Simulation summary

## NaMnO$_{2}$ (I4$_{1}$/a)
r2SCAN results
ρ$_{calc}$: 4.34 g/cm³
energy above the lowest-energy combination of other phases: 60 meV per atom
atomization energy per atom: 4.51 eV per atom
lab value: NaMnO2 (β, Pmmn): density = 4.2 g/cm³

## FeCoP (F-43m)
PBE results
magnetization M: 1.3 μ_B/atom